First-principles data

| crystal | symmetry | theory | remark | result |
|---|---|---|---|---|
| CdMg2CoO4 | Pm | r²SCAN | another spin order may be lower | total spin moment 3.00 μB per formula unit |
| NdScTe3 | Cmcm | LDA | 4f moments left out | magnetic moment 0.00 μB per formula unit |
| FePdPt | C2/m | r²SCAN | - | total spin moment per formula unit 4.15 μB |
| Li3C2I | R3m | r²SCAN | - | total magnetic moment 0.00 μB per formula unit |
| SbAs2Se6 | C2/c | r2SCAN+rVV10 | - | net moment 0.00 μB/formula unit |
| Pt2BeAl2 | P-3m1 | r²SCAN | - | magnetic moment per formula unit 0.00 μB |
| CsFeSe2 | Ima2 | r²SCAN | - | magnetic moment 0.00 μB/formula unit |
| C15H17Br2FeN2O3 | P-1 | r2SCAN+rVV10 | - | total spin moment 0.00 μB/formula unit |
| Ca2Tc3O8 | C2/m | HSE06 | - | net magnetic moment 0.00 μB per formula unit |
| Hf3Co2Ir | P4/mmm | r²SCAN | - | net magnetic moment 2.6 μB per formula unit |
| Sr2ZrRuO6 | P4/mcc | LDA | - | magnetic moment 0.00 μB per formula unit |
| BaIrSnO6 | P312 | TM | another spin order may be lower | total spin moment 2.94 μB per formula unit |
| MnCrOS | Pm | PBE | - | magnetic moment 0.09 μB/formula unit |
| Rh2Cu3 | R-3m | PBEsol | other calculations of this phase find no net moment | net moment per formula unit 1.42 μB |
| Cs4Na2La2H3F9 | Pm-3m | r²SCAN | - | total spin moment 0.00 μB/formula unit |
| wurtzite AlP | P63mc | HSE06+D3 | - | net moment 0.00 μB/formula unit |